When Ga2SeO6 (P4_2/mnm) is calculated with r²SCAN shifted to the HSE06 gap, the calculated absorption threshold measured from the band-gap energy is 0.77 eV, the E_onset (direct absorption, α = 10/μm) is 4.51 eV, the direct-transition absorption coefficient α(589 nm) is 0.00 per μm and the ideal solar cell efficiency η (thickness L = 0.5 μm, direct absorption) is 3.1 %.

When Bi4Po3S3 (R3m) is calculated with r²SCAN+rVV10 shifted to the HSE06 gap, the calculated absorption threshold measured from the band-gap energy is 0.08 eV, the E_onset (direct absorption, α = 10/μm) is 1.32 eV, the direct-transition absorption coefficient α(589 nm) is 58 per μm and the ideal solar cell efficiency η (thickness L = 0.5 μm, direct absorption) is 12.1 %.